Calculations on Sb4TeSe3Br4 (P3m1) with r²SCAN+D3(BJ) yield an elastic constant C33 of 25.07 GPa, an elastic constant C44 of 9.23 GPa, a mixing enthalpy with respect to P3m1 SbTeBr and P3m1 SbSeBr of 1.853 meV/atom and a ν_H of 0.273.